With DFT-PBE, we obtain for EuMgO₅Sc₂ (space group Cmcm) a net magnetisation per formula unit of 0.00 μ_B. With DFT-r2SCAN, we obtain for CeNiSi₂ (space group Cmcm) a total spin moment of 0.00 μB per formula unit.